When Ga₂AgAu [Cmcm] is calculated with r²SCAN, the DOS near E_F (about ±0.2 eV) is 0.292 states/eV per atom.
We ran MS2 on PtYGe₃ [I4mm] and found that its DOS near E_F (about ±0.2 eV) is 0.289 states/eV per atom.
We ran r²SCAN on MoC [Cmcm] and found that its DOS near E_F (about ±0.2 eV) is 0.481 states/eV per atom and its Fermi-surface average of v_F is 6.067 10⁵ m/s.
When the Ag₄SrGe₂ (100) surface [Cmmm] (d_slab = 8.8 Å) is calculated with GGA-PBEsol (remark: doubtful), the DOS near E_F (about ±0.2 eV) is 0.407 states/eV per atom.
When GaAlHf₆N [P3m1] is calculated with GGA-PBEsol, the DOS near E_F (about ±0.2 eV) is 0.935 states/eV per atom.
We ran HSE12s on Ga₂Li₂YCa [P3̄m1] and found that its DOS near E_F (about ±0.2 eV) is 0.520 states/eV per atom.
We ran LDA on Y₂NS [P6₃/mmc] and found that its DOS near E_F (about ±0.2 eV) is 0.341 states/eV per atom.
We ran HSE on In₃Pd₂Y₃ [P6̄2m] (under biaxial strain of -1.6% in the (0001) plane) and found that its DOS near E_F (about ±0.2 eV) is 0.491 states/eV per atom and its average of the two in-plane principal stresses (tension taken as positive) is -2.248 GPa.
We ran LDA on InCuPt₂ [Fm3̄m] and found that its DOS near E_F (about ±0.2 eV) is 0.438 states/eV per atom and its Fermi-surface average of v_F is 7.330 10⁵ m/s.
We ran GGA-PBEsol on the (110) surface of PtAg5 [P4/mmm] (8.0 Å film) and found that its DOS near E_F (about ±0.2 eV) is 0.369 states/eV per atom.
When Fe₂CrCSn [P4/mmm] (ε_[001] = +3%, uniaxial) is calculated with HSE, the DOS near E_F (about ±0.2 eV) is 0.280 states/eV per atom, the degree of spin polarisation around E_F is 18.18 % and the highest spin magnetic moment among all atomic sites is 3.350 Bohr magnetons.
When Au₃Zr₂Mg [P4/mmm] is calculated with GGA-PBEsol, the DOS near E_F (about ±0.2 eV) is 0.765 states/eV per atom.
When SnCo₈Ge [C2/m] is calculated with PBEsol+SOC, the DOS near E_F (about ±0.2 eV) is 1.038 states/eV per atom, the highest spin magnetic moment among all atomic sites is 1.396 Bohr magnetons and the magnitude of the largest atomic orbital magnetic moment is 0.070 Bohr magnetons.
We ran HSEsol on ZrMn4In [F-43m] (spins up-up-down-down) and found that its DOS near E_F (about ±0.2 eV) is 0.641 states/eV per atom and its highest spin magnetic moment among all atomic sites is 3.174 Bohr magnetons.
We ran r²SCAN on the AgMgBa (100) surface [I4/mmm] (d_slab = 9.4 Å) (remark: doubtful) and found that its DOS near E_F (about ±0.2 eV) is 0.625 states/eV per atom.
When RhIr₃Nb₄ [Pmmm] is calculated with GGA-PBEsol, the DOS near E_F (about ±0.2 eV) is 0.812 states/eV per atom.
We ran GGA-PBEsol on the (100) surface of Nb2Pd [I4/mcm] (6.3 Å film) and found that its DOS near E_F (about ±0.2 eV) is 1.166 states/eV per atom.
When AlZr₂Mg [P4/mmm] is calculated with GGA-PBEsol, the DOS near E_F (about ±0.2 eV) is 0.685 states/eV per atom, the Fermi-surface average of v_F is 3.506 10⁵ m/s, the VRH shear modulus G is 43.13 GPa, the E_VRH is 110.2 GPa, the stiffness matrix element C11 is 129.1 GPa and the stiffness matrix element C12 is 72.88 GPa.
We ran WC on ThCr2Si2-type Co₂SrSi₂ and found that its DOS near E_F (about ±0.2 eV) is 0.437 states/eV per atom.
When InZr₂Ge [P4/mmm] is calculated with r²SCAN, the DOS near E_F (about ±0.2 eV) is 0.369 states/eV per atom and the Fermi-surface average of v_F is 5.921 10⁵ m/s.
We ran AM05 on In₂Lu₆O [Fm3̄m] and found that its DOS near E_F (about ±0.2 eV) is 0.869 states/eV per atom.
We ran HISS on the (010) surface of Ni3Sb2As2 [P21/c] (12.7 Å film) and found that its DOS near E_F (about ±0.2 eV) is 0.380 states/eV per atom.
When Ir₂MoZr₃ [Cmmm] (using the Ti₃MoIr₂ cell parameters) is calculated with r²SCAN, the DOS near E_F (about ±0.2 eV) is 0.415 states/eV per atom.
We ran r²SCAN+SOC on W6PtAl [Pm-3] and found that its DOS near E_F (about ±0.2 eV) is 0.431 states/eV per atom.